{"formula": "Mg2SnGeO6", "sg": "R3", "xc": "DFT-PBEsol", "volume of the unit cell (hexagonal axes, 30 atoms) [Å³]": 316.1}
{"formula": "Ca3RhSn3", "sg": "C2/m", "xc": "DFT-r2SCAN", "unit-cell volume (Z = 4) [Å³]": 749.6}
{"formula": "LuAlO3 (lutetium orthoaluminate)", "sg": "Ia-3", "xc": "DFT-r2SCAN", "unit cell volume (160 atoms) [Å³]": 1797}
{"formula": "In2GaNAs2", "sg": "I-4m2", "xc": "DFT-r2SCAN", "volume of the conventional unit cell (12 atoms) [Å³]": 261.1}
{"formula": "Zn4S3Se", "sg": "Amm2", "xc": "Stillinger-Weber (force field)", "conventional cell volume (16 atoms) [Å³]": 332.2}
{"formula": "In3GaP4", "sg": "R3m", "xc": "PBE+D3(BJ)", "volume of the unit cell (hexagonal axes, 24 atoms) [Å³]": 592.4, "volume per atom [Å³]": 24.68}
{"formula": "HfRhGe", "sg": "P-62m", "xc": "DFT-r2SCAN", "volume of the unit cell [Å³]": 146.7, "number of formula units Z": 3}
{"formula": "ScInS2", "sg": "R-3m", "xc": "DFT-r2SCAN", "conventional cell volume (hexagonal axes) [Å³]": 271.9, "number of atoms in the cell": 12, "volume per atom [Å³]": 22.66}
{"formula": "LuZnGaO4", "sg": "R3m", "xc": "DFT-r2SCAN", "volume of the unit cell (hexagonal axes, Z = 3) [Å³]": 250.9}
{"formula": "Ag2GaO4", "sg": "I4_1/a", "xc": "DFT-r2SCAN", "volume of the unit cell [Å³]": 322.1, "number of formula units Z": 4, "volume per atom [Å³]": 11.50}
{"formula": "Al", "sg": "P6/mmm", "xc": "PET-OMat-S (machine-learned potential)", "unit cell volume [Å³]": 51.21, "number of atoms in the cell": 3}
{"formula": "IrPdNi2Ge2", "sg": "P4mm", "xc": "HSE03", "conventional cell volume [Å³]": 78.91, "number of formula units Z": 1}
{"formula": "Pd4Ag2AlZn", "sg": "P4/mmm", "xc": "DFT-HSE06", "cell volume V (Z = 1) [Å³]": 121.4, "volume per atom [Å³]": 15.18}
{"formula": "NaAgIn2Te4", "sg": "I-42m", "xc": "r2SCAN+rVV10", "conventional cell volume (Z = 2) [Å³]": 564.2}
{"formula": "Sc2SiO", "sg": "R-3m", "xc": "DFT-PBEsol", "unit cell volume (hexagonal axes) [Å³]": 172.4, "number of formula units Z": 3}
{"formula": "Sr12Ti10GeSiO36", "sg": "P2/m", "xc": "DFT-r2SCAN", "unit-cell volume (60 atoms) [Å³]": 699.0}
{"formula": "Y2O3", "sg": "C2/m", "xc": "DFT-r2SCAN", "unit cell volume (Z = 2) [Å³]": 135.3}
{"formula": "Li8CoSe6", "sg": "P63cm", "xc": "DFT-PBE", "remark": "not the ground state", "unit cell volume [Å³]": 622.4, "number of atoms in the cell": 30, "volume per atom [Å³]": 20.75}
{"formula": "Zr3C2N", "sg": "P-3m1", "xc": "r2SCAN+SOC", "volume of the conventional unit cell (6 atoms) [Å³]": 76.55}
{"formula": "Au2CuBi", "sg": "P4/mmm", "xc": "MS0", "conventional cell volume [Å³]": 73.88, "number of atoms in the cell": 4}
{"formula": "MnVO3-I", "xc": "r2SCAN+U", "cell volume (10 atoms) [Å³]": 106.2}
{"formula": "Sc3AgO", "sg": "I4/mcm", "xc": "r2SCAN+rVV10", "conventional cell volume (20 atoms) [Å³]": 334.4}
{"formula": "GaSiO3", "sg": "P-31m", "xc": "r2SCAN+D4", "conventional cell volume (10 atoms) [Å³]": 113.3}
{"formula": "WCo3", "sg": "Pmmn", "xc": "DFT-PBEsol", "volume of the unit cell (8 atoms) [Å³]": 89.75}
{"formula": "PbHgS2", "sg": "P3m1", "xc": "HSE06+D3", "volume of the conventional unit cell (4 atoms) [Å³]": 102.3}
{"formula": "ZrPdSi2", "sg": "R-3m", "xc": "DFT-r2SCAN", "conventional cell volume (hexagonal axes) [Å³]": 194.6, "number of formula units Z": 3}
{"formula": "MgSc3Cu2", "sg": "P4/mmm", "xc": "PET-MAD-S 1.6 (machine-learned potential)", "unit cell volume [Å³]": 114.8, "number of atoms in the cell": 6}
{"formula": "HfTi2SnO8", "sg": "Imm2", "xc": "DFT-PBEsol", "cell volume V [Å³]": 273.4, "number of formula units Z": 2, "volume per atom [Å³]": 11.39}
{"formula": "rutile germanium(IV) oxide", "xc": "DFT-PBEsol", "volume of the conventional unit cell [Å³]": 56.55, "number of atoms in the cell": 6}
{"formula": "RuCrP2", "sg": "Pmc2_1", "xc": "SevenNet-0 (machine-learned potential)", "unit cell volume (8 atoms) [Å³]": 101.1, "volume per atom [Å³]": 12.64}
{"formula": "CdCl2 (cadmium dichloride)", "sg": "R-3m", "xc": "RPBE+D3", "cell volume V (hexagonal axes, Z = 3) [Å³]": 236.2}
{"formula": "TaVPt2", "sg": "P4/mmm", "xc": "DFT-PBEsol", "unit cell volume [Å³]": 177.8, "number of atoms in the cell": 12}